Computed values

1. K2CdHfTe4 [P2/m, #10]: r2SCAN+rVV10 energy above hull 36 meV/atom, cohesive energy 3.46 eV/atom, density 5.58 g/cm³, formation energy with spin-orbit coupling -0.970 eV/atom
2. Zn3O(SO4)2 [P21/m, #11]: DFT (r2SCAN) energy above hull 6 meV/atom, cohesive energy 4.13 eV/atom, density 3.89 g/cm³